Computed values

monoclinic Br3ClI2Ti2 (Pm, no. 6) by PBEsol+DMFT → electronic heat capacity coefficient γ 38.704 mJ/(mol K²)
tetragonal GeNi4Si (P4/mmm, no. 123) by PBEsol+DMFT → electronic heat capacity coefficient γ 6.630 mJ/(mol K²)
Nb2SnSe6 (P-3m1) by PBEsol+DMFT → electronic heat capacity coefficient γ 16.182 mJ/(mol K²)
monoclinic Te4Ti3 (C2/m, no. 12), P = 4.5 GPa by PBEsol+DMFT → electronic heat capacity coefficient γ 20.853 mJ/(mol K²)
TiAlH6 (R-3), on the lattice of CrAlH6 by PBEsol+DMFT → electronic heat capacity coefficient γ 24.872 mJ/(mol K²)
tetragonal As2HfMn2 (I4/mmm, no. 139), biaxially strained by -0.5% in the (110) plane by PBEsol+DMFT → electronic heat capacity coefficient γ 13.385 mJ/(mol K²)
trigonal AuNi2Sn2 (P3m1, no. 156), P = 9 GPa by PBEsol+DMFT → electronic heat capacity coefficient γ 5.095 mJ/(mol K²)
Ti6SnSb2, (10-10) film, about 12 Å thick (on the ordered crystal's own axes), with Zr for the outermost Ti by PBEsol+DMFT → electronic heat capacity coefficient γ 39.231 mJ/(mol K²)
AuNi, (001)-oriented film, ≈14 Å thick, Au → Ag substitution at the outermost Au sites by PBEsol+DMFT → electronic heat capacity coefficient γ 15.772 mJ/(mol K²)
cubic perovskite CaNbO3 (Pm-3m) by PBEsol+DMFT → electronic heat capacity coefficient γ 3.955 mJ/(mol K²)
monoclinic AgAu2CoIn2 (C2, no. 5) by PBEsol+DMFT (remark: not the ground state) → electronic heat capacity coefficient γ 20.826 mJ/(mol K²)
hexagonal Mo3N5Nb2 (P-6m2, no. 187) by PBEsol+DMFT → electronic heat capacity coefficient γ 12.07 mJ/(mol K²)
tetragonal CuFeGa2 (P4/mmm, no. 123), -2.4% [001] uniaxial strain by PBEsol+DMFT → electronic heat capacity coefficient γ 23.080 mJ/(mol K²)
tetragonal Co2Cu2NiPt (P4/mmm, no. 123), biaxially strained by +1% in the (001) plane by PBEsol+DMFT → electronic heat capacity coefficient γ 137.22 mJ/(mol K²)
Y2CoPt (P4/mmm) by PBEsol+DMFT → electronic heat capacity coefficient γ 23.212 mJ/(mol K²)
CrB-type BV (Cmcm, no. 63), (100) plane strained biaxially by +2.4%, remaining dimensions unchanged by PBEsol+DMFT → electronic heat capacity coefficient γ 1.908 mJ/(mol K²)
tetragonal MgNi2Ta (P4/mmm, no. 123) by PBEsol+DMFT → electronic heat capacity coefficient γ 5.500 mJ/(mol K²)
TiCrB4 (P6/mmm) by PBEsol+DMFT → electronic heat capacity coefficient γ 10.632 mJ/(mol K²)
Hf2Mn (I4/mmm) by PBEsol+DMFT → electronic heat capacity coefficient γ 14.988 mJ/(mol K²)
orthorhombic CCo4N (Fdd2, no. 43) by PBEsol+DMFT → electronic heat capacity coefficient γ 18.552 mJ/(mol K²)
TaNbCo6 (Pmm2) by PBEsol+DMFT → electronic heat capacity coefficient γ 64.984 mJ/(mol K²)
orthorhombic InNi6PdSbSn3 (Pmm2, no. 25) by PBEsol+DMFT → electronic heat capacity coefficient γ 23.29 mJ/(mol K²)
orthorhombic NiP3Si2 (Imm2, no. 44), +1% [100] uniaxial strain by PBEsol+DMFT → electronic heat capacity coefficient γ 4.200 mJ/(mol K²)
cubic GePdPt (F-43m, no. 216) by PBEsol+DMFT → electronic heat capacity coefficient γ 3.402 mJ/(mol K²)